Computed values

Fe2P5O16 [P2/c] was studied in r2SCAN+U, where its shortest P–O bond length equals 1.49 Å and its shortest Fe–O bond length equals 1.95 Å.
Within r²SCAN, CuYEuSeS2 [Cmcm] is found to have a shortest Cu–S bond length of 2.31 Å, a shortest Cu–Se bond length of 2.47 Å, a shortest Y–S bond length of 2.75 Å and a shortest Eu–S bond length of 3.01 Å.
Zn6PtMg2 [C2/m] was studied in r²SCAN, where its shortest Zn–Zn distance equals 2.48 Å, its shortest Pt–Zn bond length equals 2.57 Å and its shortest Mg–Zn bond length equals 2.82 Å.
K3CaV2O8 [C2/m] was studied in r²SCAN, where its shortest V–O bond length equals 1.69 Å, its shortest Ca–O bond length equals 2.31 Å and its shortest K–O bond length equals 2.59 Å.
Fe7Mn6 [R-3m] was studied in r²SCAN, where its shortest Fe–Fe distance equals 2.34 Å, its shortest Mn–Mn distance equals 2.40 Å and its shortest Mn–Fe bond length equals 2.62 Å.
Mg2Pd5Au2 [C2/m] was studied in r²SCAN, where its shortest Mg–Pd bond length equals 2.70 Å and its shortest Au–Au distance equals 2.78 Å.
Within r²SCAN, HoAG (Al5Ho3O12) is found to have a shortest Al–O bond length of 1.76 Å and a shortest Ho–O bond length of 2.30 Å.
Within r²SCAN, SnCoFe2C [Cmmm] is found to have a shortest Co–C bond length of 1.94 Å, a shortest Fe–C bond length of 1.95 Å and a shortest Co–Sn bond length of 2.66 Å.
Within r2SCAN+U, VMg2NaF8 [Cmmm] is found to have a shortest V–F bond length of 1.91 Å, a shortest Mg–F bond length of 1.96 Å and a shortest Na–F bond length of 2.14 Å.
RhMgP [Pnma] was studied in r²SCAN, where its shortest Rh–P bond length equals 2.39 Å and its shortest Mg–P bond length equals 2.72 Å.
Within r²SCAN, Na6PF12 [P-1] is found to have a shortest P–F bond length of 1.61 Å, a shortest F–F distance of 2.09 Å and a shortest Na–F bond length of 2.15 Å.
MgRbAsCl6 [P312] was studied in r2SCAN+rVV10, where its shortest As–Cl bond length equals 2.50 Å, its shortest Mg–Cl bond length equals 2.50 Å and its shortest Rb–Cl bond length equals 3.23 Å.
Within r2SCAN+rVV10, In3SbS2 [Pmn21] is found to have a shortest In–S bond length of 2.57 Å and a shortest In–Sb bond length of 2.89 Å.
Within r²SCAN, RhCa2C2 [P-3m1] is found to have a shortest C–C distance of 1.30 Å, a shortest Rh–C bond length of 2.01 Å and a shortest Ca–C bond length of 2.66 Å.
Within r2SCAN+U, TiNaFr2F6 [C2/m] is found to have a shortest Ti–F bond length of 1.97 Å, a shortest Na–F bond length of 2.27 Å and a shortest Fr–F bond length of 3.15 Å.
Within r²SCAN, Zn3Cu8Si [P1] is found to have a shortest Cu–Si bond length of 2.48 Å, a shortest Cu–Zn bond length of 2.50 Å and a shortest Cu–Cu distance of 2.52 Å.